Computed values

| Formula | Space group | Theory | Result |
|---|---|---|---|
| C12H6Br4O4S | C2/c | r2SCAN+rVV10 | principal EFG component V_zz at the S site -1.08 ×10²¹ V/m²; S quadrupolar asymmetry parameter η_Q 0.10; absolute value of eQV_zz/h at the sulfur nucleus 1.81 MHz; highest nuclear quadrupole resonance frequency of sulfur 0.905 MHz |
| rhombohedral Cu3AuS2 | R-3m, No. 166 | r2SCAN | principal EFG component V_zz at the Cu site -10.8 ×10²¹ V/m²; Cu quadrupolar asymmetry parameter η_Q 0.17; absolute value of eQV_zz/h at the copper nucleus 57.6 MHz; highest nuclear quadrupole resonance frequency of copper 28.9 MHz; principal EFG component V_zz at the S site 4.89 ×10²¹ V/m²; S quadrupolar asymmetry parameter η_Q 0.00 |
| orthorhombic Y4PdGa3 | Pmm2, No. 25 | r2SCAN | principal EFG component V_zz at the Pd site 9.87 ×10²¹ V/m²; Pd quadrupolar asymmetry parameter η_Q 0.17; absolute value of eQV_zz/h at the palladium nucleus 157 MHz; highest nuclear quadrupole resonance frequency of palladium 46.9 MHz |
| Fe2Co | C2/m | r2SCAN | principal EFG component V_zz at the Co site -1.35 ×10²¹ V/m²; Co quadrupolar asymmetry parameter η_Q 0.01; absolute value of eQV_zz/h at the cobalt nucleus 13.7 MHz; highest nuclear quadrupole resonance frequency of cobalt 2.93 MHz |
| cubic BaFeAl3 | Pm-3m, No. 221 | r2SCAN | principal EFG component V_zz at the Ba site 0.00 ×10²¹ V/m²; principal EFG component V_zz at the Fe site 0.00 ×10²¹ V/m²; principal EFG component V_zz at the Al site -5.49 ×10²¹ V/m²; Al quadrupolar asymmetry parameter η_Q 0.00; absolute value of eQV_zz/h at the aluminum nucleus 19.5 MHz; highest nuclear quadrupole resonance frequency of aluminum 5.84 MHz |
| C6H14Cl2CuN6O4 | P21/c | r2SCAN+rVV10 | principal EFG component V_zz at the Cu site -6.25 ×10²¹ V/m²; Cu quadrupolar asymmetry parameter η_Q 0.27; absolute value of eQV_zz/h at the copper nucleus 33.2 MHz; highest nuclear quadrupole resonance frequency of copper 16.8 MHz; principal EFG component V_zz at the Cl site 10.9 ×10²¹ V/m²; Cl quadrupolar asymmetry parameter η_Q 0.32 |
| monoclinic C4H14I6N2Pb | P21/c, No. 14 | r2SCAN+rVV10 | principal EFG component V_zz at the N site 1.49 ×10²¹ V/m²; N quadrupolar asymmetry parameter η_Q 0.35; absolute value of eQV_zz/h at the nitrogen nucleus 0.734 MHz; highest nuclear quadrupole resonance frequency of nitrogen 0.615 MHz; principal EFG component V_zz at the Pb site -14.3 ×10²¹ V/m²; Pb quadrupolar asymmetry parameter η_Q 0.19 |
| cubic Ca6Al2NF | Fm-3m, No. 225 | r2SCAN | principal EFG component V_zz at the Ca site -2.42 ×10²¹ V/m²; Ca quadrupolar asymmetry parameter η_Q 0.00; absolute value of eQV_zz/h at the calcium nucleus 2.39 MHz; highest nuclear quadrupole resonance frequency of calcium 0.511 MHz; principal EFG component V_zz at the Al site 0.00 ×10²¹ V/m²; principal EFG component V_zz at the N site 0.00 ×10²¹ V/m² |
| monoclinic Pt4Cu3Ga2 | C2/m, No. 12 | r2SCAN | principal EFG component V_zz at the Ga site 3.94 ×10²¹ V/m²; Ga quadrupolar asymmetry parameter η_Q 0.15; absolute value of eQV_zz/h at the gallium nucleus 16.3 MHz; highest nuclear quadrupole resonance frequency of gallium 8.18 MHz |
| rhombohedral LaAu3Ga7 | R-3c, No. 167 | r2SCAN | principal EFG component V_zz at the La site 1.25 ×10²¹ V/m²; La quadrupolar asymmetry parameter η_Q 0.00; absolute value of eQV_zz/h at the lanthanum nucleus 6.23 MHz; highest nuclear quadrupole resonance frequency of lanthanum 1.33 MHz |
| tetragonal Ni2W(CN)8 | I4/mcm, No. 140 | r2SCAN | principal EFG component V_zz at the Ni site -19.4 ×10²¹ V/m²; Ni quadrupolar asymmetry parameter η_Q 0.00; absolute value of eQV_zz/h at the nickel nucleus 75.9 MHz; highest nuclear quadrupole resonance frequency of nickel 38.0 MHz; principal EFG component V_zz at the W site -20.7 ×10²¹ V/m²; W quadrupolar asymmetry parameter η_Q 0.00 |
| orthorhombic La2Pt3Sb | Fmmm, No. 69 | r2SCAN | principal EFG component V_zz at the Sb site -14.7 ×10²¹ V/m²; Sb quadrupolar asymmetry parameter η_Q 0.06; absolute value of eQV_zz/h at the antimony nucleus 193 MHz; highest nuclear quadrupole resonance frequency of antimony 57.8 MHz |
| orthorhombic ThAu | Cmcm, No. 63 | r2SCAN | principal EFG component V_zz at the Th site 10.5 ×10²¹ V/m²; absolute value of eQV_zz/h at the thorium nucleus 793 MHz; highest nuclear quadrupole resonance frequency of thorium 236 MHz |
| CsTl2BiF6 | P21/c | r2SCAN | principal EFG component V_zz at the Bi site 9.57 ×10²¹ V/m²; Bi quadrupolar asymmetry parameter η_Q 0.82; absolute value of eQV_zz/h at the bismuth nucleus 97.7 MHz; highest nuclear quadrupole resonance frequency of bismuth 15.4 MHz |
| monoclinic Yb2WO6 | P2/c, No. 13 | r2SCAN | principal EFG component V_zz at the W site -28.6 ×10²¹ V/m²; W quadrupolar asymmetry parameter η_Q 0.30 |
| orthorhombic CrPd6Cu5 | Cmmm, No. 65 | r2SCAN | principal EFG component V_zz at the Cr site -1.75 ×10²¹ V/m²; Cr quadrupolar asymmetry parameter η_Q 0.15; absolute value of eQV_zz/h at the chromium nucleus 6.35 MHz; highest nuclear quadrupole resonance frequency of chromium 3.19 MHz |
| tetragonal Ce2SbON | I-4m2, No. 119 | r2SCAN | principal EFG component V_zz at the Sb site -9.75 ×10²¹ V/m²; Sb quadrupolar asymmetry parameter η_Q 0.00; absolute value of eQV_zz/h at the antimony nucleus 128 MHz; highest nuclear quadrupole resonance frequency of antimony 38.4 MHz; principal EFG component V_zz at the O site 0.29 ×10²¹ V/m²; O quadrupolar asymmetry parameter η_Q 0.00 |
| BeAl2Po4 | I-4 | r2SCAN+rVV10 | principal EFG component V_zz at the Be site 0.00 ×10²¹ V/m²; principal EFG component V_zz at the Po site -50.9 ×10²¹ V/m²; Po quadrupolar asymmetry parameter η_Q 0.36 |
| tetragonal NOClF4 | I4cm, No. 108 | r2SCAN+rVV10 | principal EFG component V_zz at the N site -13.4 ×10²¹ V/m²; N quadrupolar asymmetry parameter η_Q 0.00; absolute value of eQV_zz/h at the nitrogen nucleus 6.62 MHz; highest nuclear quadrupole resonance frequency of nitrogen 4.96 MHz; principal EFG component V_zz at the Cl site -75.8 ×10²¹ V/m²; Cl quadrupolar asymmetry parameter η_Q 0.02 |
| orthorhombic Ca2MgIn | Cmcm, No. 63 | r2SCAN | principal EFG component V_zz at the Ca site -1.01 ×10²¹ V/m²; Ca quadrupolar asymmetry parameter η_Q 0.84; absolute value of eQV_zz/h at the calcium nucleus 0.992 MHz; highest nuclear quadrupole resonance frequency of calcium 0.196 MHz; principal EFG component V_zz at the Mg site -1.35 ×10²¹ V/m²; Mg quadrupolar asymmetry parameter η_Q 0.38 |
| orthorhombic Ir2SnSb | Pmc21, No. 26 | r2SCAN | principal EFG component V_zz at the Sn site 10.7 ×10²¹ V/m²; Sn quadrupolar asymmetry parameter η_Q 0.55; principal EFG component V_zz at the Sb site -9.71 ×10²¹ V/m²; Sb quadrupolar asymmetry parameter η_Q 0.81; absolute value of eQV_zz/h at the antimony nucleus 128 MHz; highest nuclear quadrupole resonance frequency of antimony 34.8 MHz |
| monoclinic Cd2Sb3I | C2/c, No. 15 | r2SCAN+rVV10 | principal EFG component V_zz at the Cd site -12.9 ×10²¹ V/m²; Cd quadrupolar asymmetry parameter η_Q 0.44; principal EFG component V_zz at the I site -23.8 ×10²¹ V/m²; I quadrupolar asymmetry parameter η_Q 0.03; absolute value of eQV_zz/h at the iodine nucleus 395 MHz; highest nuclear quadrupole resonance frequency of iodine 119 MHz |
| orthorhombic Mg3Pd7P2 | Cmmm, No. 65 | r2SCAN | principal EFG component V_zz at the P site -3.82 ×10²¹ V/m²; P quadrupolar asymmetry parameter η_Q 0.21 |
| tetragonal Sc2Co4GaGe3 | P-4m2, No. 115 | r2SCAN | principal EFG component V_zz at the Sc site 1.82 ×10²¹ V/m²; Sc quadrupolar asymmetry parameter η_Q 0.34; absolute value of eQV_zz/h at the scandium nucleus 9.71 MHz; highest nuclear quadrupole resonance frequency of scandium 2.06 MHz; principal EFG component V_zz at the Ga site -5.64 ×10²¹ V/m²; Ga quadrupolar asymmetry parameter η_Q 0.04 |
| orthorhombic K2Ag2GeSe4 | Fddd, No. 70 | r2SCAN+rVV10 | principal EFG component V_zz at the Ge site -1.12 ×10²¹ V/m²; Ge quadrupolar asymmetry parameter η_Q 0.11; absolute value of eQV_zz/h at the germanium nucleus 5.30 MHz; highest nuclear quadrupole resonance frequency of germanium 0.883 MHz; principal EFG component V_zz at the Se site 29.7 ×10²¹ V/m²; Se quadrupolar asymmetry parameter η_Q 0.75 |
| tetragonal SrInSn2 | P4/mmm, No. 123 | r2SCAN | principal EFG component V_zz at the Sr site -3.09 ×10²¹ V/m²; Sr quadrupolar asymmetry parameter η_Q 0.00; absolute value of eQV_zz/h at the strontium nucleus 22.8 MHz; highest nuclear quadrupole resonance frequency of strontium 3.80 MHz; principal EFG component V_zz at the In site -3.26 ×10²¹ V/m²; In quadrupolar asymmetry parameter η_Q 0.00 |
| hexagonal IrGa2Al6 | P-62m, No. 189 | r2SCAN | principal EFG component V_zz at the Ga site 7.21 ×10²¹ V/m²; Ga quadrupolar asymmetry parameter η_Q 0.01; absolute value of eQV_zz/h at the gallium nucleus 29.8 MHz; highest nuclear quadrupole resonance frequency of gallium 14.9 MHz |
| rhombohedral ordered K0.625Na0.375Br | R-3m, No. 166 | r2SCAN+rVV10 | principal EFG component V_zz at the Na site 0.145 ×10²¹ V/m²; Na quadrupolar asymmetry parameter η_Q 0.88; absolute value of eQV_zz/h at the sodium nucleus 0.364 MHz; highest nuclear quadrupole resonance frequency of sodium 0.204 MHz |
| CeRu4As12 | Im-3 | r2SCAN | principal EFG component V_zz at the Ce site 0.00 ×10²¹ V/m²; principal EFG component V_zz at the Ru site 6.18 ×10²¹ V/m²; Ru quadrupolar asymmetry parameter η_Q 0.00; absolute value of eQV_zz/h at the ruthenium nucleus 68.8 MHz; highest nuclear quadrupole resonance frequency of ruthenium 20.6 MHz; principal EFG component V_zz at the As site -14.4 ×10²¹ V/m² |
| monoclinic Pd6AuBi2 | C2/m, No. 12 | r2SCAN | principal EFG component V_zz at the Bi site -8.19 ×10²¹ V/m²; Bi quadrupolar asymmetry parameter η_Q 0.30; absolute value of eQV_zz/h at the bismuth nucleus 83.5 MHz; highest nuclear quadrupole resonance frequency of bismuth 13.8 MHz |
| Gd2O2BrCl | P4mm | r2SCAN+rVV10 | principal EFG component V_zz at the O site 0.49 ×10²¹ V/m²; O quadrupolar asymmetry parameter η_Q 0.98; absolute value of eQV_zz/h at the oxygen nucleus 0.303 MHz; highest nuclear quadrupole resonance frequency of oxygen 0.080 MHz; principal EFG component V_zz at the Br site -1.31 ×10²¹ V/m²; Br quadrupolar asymmetry parameter η_Q 0.00 |
| monoclinic Al2VO4(OH)3 | C2/m, No. 12 | r2SCAN | principal EFG component V_zz at the V site 2.40 ×10²¹ V/m²; V quadrupolar asymmetry parameter η_Q 0.39; absolute value of eQV_zz/h at the vanadium nucleus 3.02 MHz; highest nuclear quadrupole resonance frequency of vanadium 0.637 MHz |